DFT results

Within DFT (r2SCAN), IrNi2Mg8 (space group C2/m) is found to have an electrons per atom (filled shells, Ni 3d) of 9.2, a band centre from the Fermi level (filled shells, Ni 3d) of -1.52 eV, an electrons per atom (filled shells, Ir 5d) of 8.8 and a band centre from the Fermi level (filled shells, Ir 5d) of -2.22 eV. Within DFT (r2SCAN), CuHo3GeS7 (space group P6_3) is found to have an electrons per atom (filled shells, S 3p) of 4.7 and a band centre from the valence band top (filled shells, S 3p) of -2.81 eV. Within r2SCAN+U, CuFeCm2O6 (space group P2_1/c) is found to have an electrons per atom (filled shells, Cu 3d) of 9.0, a band centre from the valence band top (filled shells, Cu 3d) of -4.62 eV, an electrons per atom (filled shells, Fe 3d) of 5.7, a band centre from the valence band top (filled shells, Fe 3d) of -5.85 eV, an electrons per atom (filled shells, Cm 6d) of 1.2 and a band centre from the valence band top (filled shells, Cm 6d) of -3.43 eV. Within DFT (r2SCAN), Ti2SbN (space group P6_3/mmc) is found to have an electrons per atom (filled shells, Ti 3d) of 2.8, a band centre from the Fermi level (filled shells, Ti 3d) of -2.51 eV, an electrons per atom (filled shells, Sb 5s) of 1.6, a band centre from the Fermi level (filled shells, Sb 5s) of -10.14 eV, an electrons per atom (filled shells, Sb 5p) of 3.6 and a band centre from the Fermi level (filled shells, Sb 5p) of -3.79 eV.